At the r2SCAN meta-GGA level, La3YIr8 in R3m shows an average net Bader charge per La atom of 1.47 e, an average net Bader charge per Y atom of 1.76 e and an average net Bader charge per Ir atom of -0.77 e.